HISS gives K4Na2PAs in P-6m2 a unit cell volume (8 atoms) of 251.2 Å³.
PBEsol gives Au3PSe4 in #121 a unit cell volume (Z = 2) of 383.7 Å³ and a volume per atom of 23.98 Å³.
r²SCAN+U gives WMoF6 in Fm-3m a unit cell volume of 559.7 Å³ and a number of formula units Z of 4.
r2SCAN predicts that HgIr2Se4 in Fd-3m has a unit cell volume (Z = 8) of 1240 Å³ and a volume per atom of 22.15 Å³.
r2SCAN predicts that ErRhSi in Pnma has a unit cell volume (12 atoms) of 209.9 Å³.
PET-MAD-S 1.6 (machine-learned potential) gives BiMgRaH in #156 a unit cell volume of 117.7 Å³ and a number of atoms in the cell of 4.
r2SCAN gives Mg5ZnSe3Te3 in P3m1 a unit cell volume (12 atoms) of 348.3 Å³.
LDA gives TaHfSi4 in #51 a unit cell volume of 180.7 Å³ and a number of formula units Z of 2.
PBE gives Hf2Si3CGe4 in R3m a unit cell volume (hexagonal axes) of 544.2 Å³ and a number of formula units Z of 3.
PET-OMAD-S (machine-learned potential) gives Al2Ga3N3P2 in #160 a unit cell volume (hexagonal axes, Z = 3) of 428.1 Å³ and a volume per atom of 14.27 Å³.
r2SCAN predicts that Au2Na3O4F in #12 has a unit cell volume of 260.2 Å³ and a number of atoms in the cell of 20.
r2SCAN gives CaTl2O2 in #166 a unit cell volume (hexagonal axes, 15 atoms) of 294.1 Å³ and a volume per atom of 19.61 Å³.
r2SCAN gives Mo3RbSe3 in #176 a unit cell volume of 345.8 Å³ and a number of atoms in the cell of 14.
PBEsol gives Rh2FeCr in #139 (remark: doubtful) a unit cell volume (Z = 8) of 406.9 Å³ and a volume per atom of 12.72 Å³.
N12 gives Ir3FeHf2 in #65 a unit cell volume of 183.5 Å³ and a number of atoms in the cell of 12.
PBEsol gives Y2ZrN3 in C2/m a unit cell volume of 159.5 Å³ and a number of formula units Z of 2.
r2SCAN predicts that HfMgLa2O6 in #14 has a unit cell volume of 263.0 Å³ and a number of atoms in the cell of 20.
PBE predicts that AlCuZr2 in #225 has a unit cell volume of 296.8 Å³ and a number of atoms in the cell of 16.
GFN1-xTB (tight binding) gives TaMoW2S8 in #187 a unit cell volume of 205.7 Å³ and a number of atoms in the cell of 12.
HSE06 gives In3AlSi2S2 in #5 a unit cell volume of 411.2 Å³ and a number of atoms in the cell of 16.
PET-MAD-S 1.6 (machine-learned potential) gives AgInS in #67 a unit cell volume of 354.8 Å³ and a number of atoms in the cell of 12.
r2SCAN predicts that Ni4Ca2Ge3Sb in #115 has a unit cell volume (Z = 1) of 170.1 Å³.
PBEsol gives Ca3AsN in Pm-3m a unit cell volume of 104.5 Å³, a number of formula units Z of 1 and a volume per atom of 20.90 Å³.
PET-OMat-S (machine-learned potential) predicts that Au3FeZr2 in #166 has a unit cell volume (hexagonal axes, 18 atoms) of 324.9 Å³.